Calculated properties

Experimentally, PdSi (Pnma) has a linear thermal expansion coefficient of 16 10⁻⁶/K. At the PET-OMAD-S (machine-learned potential) level, cubic PdSi (palladium monosilicide) [#198] shows a lowest optical phonon at the zone centre (negative if imaginary) of 85.53 cm⁻¹, a mean linear thermal expansion coefficient at 300 K of 14.98 10⁻⁶/K, a mean Grüneisen parameter at 300 K of 2.756, a heat capacity at constant pressure at 300 K of 48.12 J/(mol K) and an entropy at 298.15 K of 65.48 J/(mol K).